DFT results

Pt8Ge (#139) was studied in PET-MAD-S 1.6 (machine-learned potential), where its cell volume V (18 atoms) equals 274.6 Å³ and its volume per atom equals 15.26 Å³.
Ac3Se4 (#220) was studied in DFT (r2SCAN), where its unit-cell volume equals 829.4 Å³ and its number of atoms in the cell equals 28.
GaAlAsSb (P3m1) was studied in PET-OMat-S (machine-learned potential), where its unit-cell volume equals 106.8 Å³, its number of formula units Z equals 1 and its volume per atom equals 26.70 Å³.
Within DFT (r2SCAN), K3Cu3Mo2S7 (#4) is found to have a volume of the conventional unit cell (Z = 2) of 774.3 Å³.
Re4O (#164) was studied in DFT (r2SCAN), where its cell volume V equals 138.0 Å³ and its number of formula units Z equals 2.
Cs2PbSn (#73) was studied in r2SCAN+rVV10, where its unit-cell volume (64 atoms) equals 2936 Å³.
Ce2SnSiO8 (#119) was studied in SevenNet-l3i5 (machine-learned potential), where its unit cell volume equals 343.2 Å³ and its number of formula units Z equals 2.
Nb3Pb (Cmcm) was studied in HISS, where its unit-cell volume equals 305.4 Å³, its number of atoms in the cell equals 16 and its volume per atom equals 19.09 Å³.
Within DFT (r2SCAN), SrCa3Au4 (#123) is found to have a cell volume of 196.2 Å³ and a number of atoms in the cell of 8.
AgBiCrMoO8 (I-4) was studied in DFT-PBEsol, where its conventional cell volume equals 305.1 Å³ and its number of atoms in the cell equals 24.
Cu4S3 (R-3m) was studied in DFT (r2SCAN), where its cell volume V (hexagonal axes, Z = 6) equals 666.5 Å³.
Within DFT (r2SCAN), Ca2MgTeO6 (#12) is found to have a volume of the unit cell of 234.2 Å³ and a number of atoms in the cell of 20.
CuNiH3 (#221) was studied in r2SCAN+rVV10, where its volume of the conventional unit cell (Z = 1) equals 32.24 Å³ and its volume per atom equals 6.448 Å³.
ZrRhGe (#62) was studied in PET-MAD-S 1.6 (machine-learned potential), where its unit-cell volume (12 atoms) equals 200.9 Å³.
C6H4N2O4 (#14) was studied in r2SCAN+D3(BJ), where its cell volume (Z = 2) equals 318.9 Å³.
Within PET-OMAD-S (machine-learned potential), Li2Nb2Se3S (#156) is found to have a volume of the conventional unit cell of 136.6 Å³ and a number of formula units Z of 1.